MoTi (Cmmm) / r²SCAN / unit-cell volume: 63.24 Å³ / number of atoms in the cell: 4
NiSO4 (nickel sulfate) (Cmcm) / GGA-PBE / unit-cell volume (24 atoms): 266.9 Å³ / volume per atom: 11.12 Å³
ScRhInAl4 (P4/mmm) / r²SCAN / unit-cell volume (Z = 1): 124.3 Å³ / volume per atom: 17.76 Å³
Al6PAs2Sb3 (Cm) / MACE-MPA-0 (machine-learned potential) / unit-cell volume: 617.5 Å³ / number of formula units Z: 2